Calculated properties

With r2SCAN+rVV10, we obtain for 2H-LiNbS2 in No. 194 a unit cell volume (8 atoms) of 125.8 Å³.
With PET-OMat-S (machine-learned potential), we obtain for rhombohedral Te2TlY in No. 160 a cell volume (hexagonal axes, Z = 3) of 426.7 Å³.
With r²SCAN, we obtain for tetragonal AcGe2 in No. 141 a cell volume V (Z = 4) of 314.6 Å³.
With PET-OMat-S (machine-learned potential), we obtain for orthorhombic HfN4V2Zr in No. 65 (remark: not the ground state) a unit cell volume of 170.3 Å³ and a number of formula units Z of 2.
With r²SCAN, we obtain for monoclinic Ba3Hf2P6Ti in No. 12 a volume of the unit cell of 576.4 Å³ and a number of formula units Z of 2.
Calculations on Pb2SeTe in R-3m with PET-OMAD-S (machine-learned potential) yield a unit-cell volume (hexagonal axes, 12 atoms) of 370.3 Å³.
Calculations on cubic IrRh3 in No. 221 with GAM yield a cell volume V of 56.87 Å³ and a number of formula units Z of 1.
With GGA-PBE, we obtain for rhombohedral CSiW2 in No. 166 a volume of the unit cell (hexagonal axes, Z = 3) of 154.6 Å³.
Calculations on rhombohedral Al2Ca3O6 in No. 146 with r2SCAN+rVV10 yield a conventional cell volume (hexagonal axes) of 1349 Å³, a number of formula units Z of 9 and a volume per atom of 13.63 Å³.
Calculations on tetragonal MgRhSc in No. 107 with LDA yield a conventional cell volume (6 atoms) of 105.0 Å³ and a volume per atom of 17.50 Å³.
With r²SCAN, we obtain for VSn2 in Fddd a cell volume of 965.8 Å³, a number of formula units Z of 16 and a volume per atom of 20.12 Å³.
Calculations on monoclinic Na2S6Sb2Ti in No. 12 with r²SCAN yield a conventional cell volume of 505.3 Å³ and a number of atoms in the cell of 22.
Calculations on monoclinic Hf3S2TaTe6 in No. 10 with rVV10 yield a unit cell volume of 343.1 Å³, a number of formula units Z of 1 and a volume per atom of 28.59 Å³.
Calculations on NaSnSb in P63mc with GGA-PBEsol yield a volume of the unit cell of 185.6 Å³ and a number of formula units Z of 2.
Calculations on tetragonal GeN2Sr in No. 119 with r²SCAN yield a unit cell volume of 105.1 Å³ and a number of atoms in the cell of 8.
Calculations on LuWO4Cl in P-1 with r²SCAN yield a cell volume V (Z = 2) of 235.6 Å³ and a volume per atom of 16.83 Å³.
With r²SCAN, we obtain for tetragonal Ag4Sn2Sr in No. 136 a conventional cell volume of 318.9 Å³ and a number of formula units Z of 2.
With optB88-vdW, we obtain for W2PtNi in Pmm2 a unit cell volume of 58.51 Å³, a number of atoms in the cell of 4 and a volume per atom of 14.63 Å³.
With WC, we obtain for tetragonal N2OZr2 in No. 139 a conventional cell volume of 176.9 Å³ and a number of atoms in the cell of 10.
Calculations on monoclinic Br2Se2U in No. 12 with r2SCAN+rVV10 yield a unit cell volume (Z = 4) of 616.2 Å³.
With r²SCAN, we obtain for rhombohedral AgBaZn2 in No. 166 a volume of the conventional unit cell (hexagonal axes, Z = 3) of 307.8 Å³.
With GGA-PBEsol, we obtain for monoclinic Au2HfRb2Te4 in No. 12 a volume of the unit cell of 543.6 Å³ and a number of atoms in the cell of 18.
Calculations on tetragonal As2BaInLi in No. 119 with r2SCAN+rVV10 yield a volume of the conventional unit cell (10 atoms) of 248.4 Å³ and a volume per atom of 24.84 Å³.
With GGA-PBEsol, we obtain for trigonal ordered GaP0.5As0.5 in No. 156 a volume of the unit cell (8 atoms) of 170.8 Å³.
With LAK, we obtain for orthorhombic SiTi in No. 65 a cell volume V of 58.93 Å³ and a number of atoms in the cell of 4.
Calculations on tetragonal O5S2Ti2Y2 in No. 139 with HSE06 yield a volume of the conventional unit cell of 323.0 Å³, a number of atoms in the cell of 22 and a volume per atom of 14.68 Å³.
With GGA-PBEsol, we obtain for rhombohedral ordered Mg0.5Hg0.25Zn0.25Se in No. 160 a volume of the conventional unit cell (hexagonal axes) of 621.1 Å³ and a number of atoms in the cell of 24.
Calculations on YMg2SbO6 in R3 with r²SCAN yield a unit cell volume (hexagonal axes) of 350.4 Å³, a number of formula units Z of 3 and a volume per atom of 11.68 Å³.
With PET-MAD-S 1.6 (machine-learned potential), we obtain for rhombohedral HfN2Ta in No. 160 a unit cell volume (hexagonal axes, Z = 3) of 166.8 Å³.
With r²SCAN, we obtain for trigonal As2CuNi in No. 164 a conventional cell volume of 60.16 Å³, a number of atoms in the cell of 4 and a volume per atom of 15.04 Å³.
With MACE-MPA-0 (machine-learned potential), we obtain for hexagonal GaN in No. 194 a cell volume V of 38.75 Å³ and a number of atoms in the cell of 4.
Calculations on rhombohedral H6K2O6Po in No. 148 with r²SCAN yield a unit cell volume (hexagonal axes) of 511.6 Å³, a number of atoms in the cell of 45 and a volume per atom of 11.37 Å³.